geikielite (MgTiO3) (R-3) / DFT-PBE / unit-cell volume (hexagonal axes) 315.3 Å³ / number of formula units Z 6
VPt3Zn2 (P4/mmm) / rev-vdW-DF2 / unit-cell volume (6 atoms) 86.33 Å³
YbPdIn (P-62m) / DFT-r2SCAN / unit-cell volume 196.8 Å³ / number of atoms in the cell 9 / volume per atom 21.87 Å³
Cu2CdHfSe2Te2 (Fmm2) / DFT-PBEsol / unit-cell volume 838.9 Å³ / number of formula units Z 4
YAl (Cmcm) / MACE-MPA-0 (machine-learned potential) / unit-cell volume 194.8 Å³ / number of atoms in the cell 8
LiTl2ScF6 (Fm-3m) / DFT-r2SCAN / unit-cell volume (Z = 4) 578.8 Å³ / volume per atom 14.47 Å³
RhBiSe (P213) / DFT-PBEsol / unit-cell volume 247.8 Å³ / number of formula units Z 4
Nb4NiPt (P4mm) / r2SCAN+rVV10 / unit-cell volume (Z = 1) 97.40 Å³
MnFeRe2O8 (P1) / r2SCAN+U / unit-cell volume (Z = 1) 135.4 Å³
KNa2BN2 (I4/mmm) / PET-OMAD-S (machine-learned potential) / unit-cell volume 182.0 Å³ / number of formula units Z 2
Sr4HfZrTi2O12 (Pmm2) / MACE-MPA-0 (machine-learned potential) / unit-cell volume 272.5 Å³ / number of atoms in the cell 20 / volume per atom 13.62 Å³
Sr3GdRhO6 (R-3c) / DFT-r2SCAN / unit-cell volume (hexagonal axes) 947.8 Å³ / number of formula units Z 6